First-principles data

According to DFT (PBEsol), C14 HfFe2 (space group P63/mmc, #194) has a M_tot of 2.76 μB per formula unit.
According to r²SCAN+rVV10, rhombohedral GeI2 (space group R-3m, #166) has a M_tot of 0.00 μB per formula unit.
According to r²SCAN+U, orthorhombic V3O5F (space group Pmn21, #31) has a M_tot of 4.00 μB per formula unit.
According to DFT (PBE), tetragonal CaScGa (space group I4/mmm, #139) has a M_tot of 0.00 μB per formula unit.
At the DFT (PBE) level, tetragonal Mn3RhB (space group P4mm, #99) shows a M_tot of 0.00 μB per formula unit.
According to r²SCAN+D4, AuS2I (space group P-1) has a M_tot of 0.00 μB per formula unit.
At the r2SCAN meta-GGA level, rhombohedral Pt4VNb3O13 (space group R3m, #160) (remark: another spin order may be lower) shows a M_tot of 2.00 μB per formula unit.
According to HSE06 hybrid DFT, monoclinic Cd2As3I (space group C2/c, #15) has a M_tot of 0.00 μB per formula unit.
According to r²SCAN+rVV10, monoclinic LiAlI4 (space group Pc, #7) has a M_tot of 0.00 μB per formula unit.
According to r²SCAN+rVV10, In2Te2S (space group Cc) has a M_tot of 0.00 μB per formula unit.
According to r2SCAN meta-GGA, MgCoRh2 (space group P4/mmm) has a M_tot of 3.82 μB per formula unit.
At the r²SCAN+U level, rhombohedral YMoO3 (space group R-3, #148) shows a M_tot of 0.00 μB per formula unit.
According to r2SCAN meta-GGA, V2SiO5 (space group I41/amd) (remark: other calculations of this phase find no net moment) has a M_tot of 4.0 μB per formula unit.
At the HSE06 hybrid DFT level, rhombohedral MgLa2VO6 (space group R-3, #148) shows a M_tot of 1.0 μB per formula unit.
At the r²SCAN+rVV10 level, tetragonal LuAgTe2 (space group P-421m, #113) shows a M_tot of 0.00 μB per formula unit.
According to r²SCANh, monoclinic FeO (space group C2/c, #15) has a M_tot of 0.00 μB per formula unit.
According to PBE+U, tetragonal BaMn2Sb2 (space group I4/mmm, #139) (remark: in its own antiferromagnetic order) has a M_tot of 0.00 μB per formula unit.
According to r2SCAN meta-GGA, TaB2 (space group P-6m2) has a M_tot of 0.17 μB per formula unit.
According to r²SCAN+U, tetragonal LiCuFeF6 (space group P42nm, #102) has a M_tot of 4.00 μB per formula unit.
According to r2SCAN meta-GGA, CeIr2B2C (space group I4/mmm) has a M_tot of 0.00 μB per formula unit.
According to r2SCAN meta-GGA, hexagonal LiBC (space group P63/mmc, #194) has a M_tot of 0.00 μB per formula unit.
According to r2SCAN meta-GGA, tetragonal SrRuGe3 (space group I4mm, #107) has a M_tot of 0.00 μB per formula unit.
At the r2SCAN meta-GGA level, DyAuPd4 (space group F-43m) (remark: another spin order may be lower) shows a M_tot of 5.00 μB per formula unit.
According to HSE06 hybrid DFT, orthorhombic HfTi2VO8 (space group Immm, #71) (remark: another spin order may be lower) has a M_tot of 1.00 μB per formula unit.